Computed values

SnTe (space group P63/mmc) / vdW-DF-cx / calculated band gap: 0.00 eV [observed: SnTe (Fm-3m): band gap 0.18 eV]
Ti2O (space group Pnnm) / r2SCAN / calculated band gap: 0.00 eV